Zr2RuIn in P2/m
functional: DFT (r2SCAN)
unscreened Drude ħω_p: 3.35 eV
lowest of the three principal unscreened plasma energies: 2.82 eV
lowest plasmon energy ħω_pl: 12.55 eV
percentage of solar radiation absorbed by an opaque slab: 43 %
daylight transmission at 10 nm thickness: 18 %
hyperbolic spectral bandwidth Δ(ħω): 0.00 eV

MgZrZn2 in P4/mmm
functional: DFT (r2SCAN)
unscreened Drude ħω_p: 5.07 eV
lowest of the three principal unscreened plasma energies: 4.70 eV
lowest plasmon energy ħω_pl: 14.24 eV
percentage of solar radiation absorbed by an opaque slab: 41 %
daylight transmission at 10 nm thickness: 26 %
hyperbolic spectral bandwidth Δ(ħω): 0.00 eV

1T-rhodium ditelluride
functional: r2SCAN+rVV10
unscreened Drude ħω_p: 5.32 eV
lowest of the three principal unscreened plasma energies: 4.31 eV
lowest plasmon energy ħω_pl: 19.30 eV
−Re(ε)/Im(ε) at a wavelength of 633 nm: 0.00
percentage of solar radiation absorbed by an opaque slab: 41 %
daylight transmission at 10 nm thickness: 22 %

CeFe3B2 in Cmmm
functional: DFT (r2SCAN)
unscreened Drude ħω_p: 3.27 eV
lowest of the three principal unscreened plasma energies: 2.77 eV
lowest plasmon energy ħω_pl: 14.06 eV
−Re(ε)/Im(ε) at a wavelength of 633 nm: 0.04
percentage of solar radiation absorbed by an opaque slab: 42 %
daylight transmission at 10 nm thickness: 22 %

intermetallic InGaSn in Fmmm
functional: DFT (r2SCAN)
unscreened Drude ħω_p: 8.48 eV
lowest of the three principal unscreened plasma energies: 7.89 eV
lowest plasmon energy ħω_pl: 12.48 eV
−Re(ε)/Im(ε) at a wavelength of 633 nm: 1.8
percentage of solar radiation absorbed by an opaque slab: 12 %
daylight transmission at 10 nm thickness: 10 %

intermetallic LaYPd₄Al₂ in P6̄m2
functional: DFT (r2SCAN)
unscreened Drude ħω_p: 4.73 eV
lowest of the three principal unscreened plasma energies: 3.32 eV
lowest plasmon energy ħω_pl: 12.09 eV
−Re(ε)/Im(ε) at a wavelength of 633 nm: 0.79
percentage of solar radiation absorbed by an opaque slab: 37 %
daylight transmission at 10 nm thickness: 52 %

Sr₃O₂F in Cmcm
functional: DFT (r2SCAN)
unscreened Drude ħω_p: 1.77 eV
lowest of the three principal unscreened plasma energies: 1.00 eV
lowest plasmon energy ħω_pl: 1.61 eV
threshold photon energy ħω_ib for interband absorption: 4.79 eV
width of the transparent region above the plasmon frequency: 3.18 eV
percentage of solar radiation absorbed by an opaque slab: 72 %

PdAs (palladium arsenide) in Pnma
functional: DFT (r2SCAN)
unscreened Drude ħω_p: 5.72 eV
lowest of the three principal unscreened plasma energies: 5.45 eV
lowest plasmon energy ħω_pl: 17.99 eV
−Re(ε)/Im(ε) at a wavelength of 633 nm: 0.69
percentage of solar radiation absorbed by an opaque slab: 31 %
daylight transmission at 10 nm thickness: 27 %

Ba5AgAu4 in P4/mmm
functional: DFT (r2SCAN)
unscreened Drude ħω_p: 5.01 eV
lowest of the three principal unscreened plasma energies: 4.86 eV
lowest plasmon energy ħω_pl: 8.95 eV
−Re(ε)/Im(ε) at a wavelength of 633 nm: 0.07
percentage of solar radiation absorbed by an opaque slab: 48 %
daylight transmission at 10 nm thickness: 51 %

Tb₃Ni₇B₂ (terbium nickel boride) in P6₃/mmc
functional: DFT (r2SCAN)
unscreened Drude ħω_p: 2.61 eV
lowest of the three principal unscreened plasma energies: 2.55 eV
lowest plasmon energy ħω_pl: 15.34 eV
−Re(ε)/Im(ε) at a wavelength of 633 nm: 0.20
percentage of solar radiation absorbed by an opaque slab: 40 %
daylight transmission at 10 nm thickness: 23 %

intermetallic Ba₂Pd₄In₃Ga in P4̄m2
functional: DFT (r2SCAN)
unscreened Drude ħω_p: 4.12 eV
lowest of the three principal unscreened plasma energies: 2.79 eV
lowest plasmon energy ħω_pl: 10.19 eV
−Re(ε)/Im(ε) at a wavelength of 633 nm: 0.92
percentage of solar radiation absorbed by an opaque slab: 33 %
daylight transmission at 10 nm thickness: 41 %

intermetallic LaAuZn₄ in Cmcm
functional: DFT (r2SCAN)
unscreened Drude ħω_p: 4.20 eV
lowest of the three principal unscreened plasma energies: 3.81 eV
lowest plasmon energy ħω_pl: 11.70 eV
−Re(ε)/Im(ε) at a wavelength of 633 nm: 0.88
percentage of solar radiation absorbed by an opaque slab: 30 %
daylight transmission at 10 nm thickness: 29 %